{"formula": "wakefieldite (yttrium orthovanadate)", "measured": "refractive index 2.1 (tetragonal, single crystal, average index), size of the birefringence 0.2268 (single crystal, at 589 nm, positive uniaxial)", "xc": "DFT-r2SCAN", "electronic dielectric constant": 3.96, "vibrational part of the static dielectric constant": 7.20, "refractive index n": 1.99, "optical anisotropy Δn": 0.189, "sub-gap reflectivity R": 0.110, "electronic contribution to the polarizability [Å³ per formula unit]": 9.47}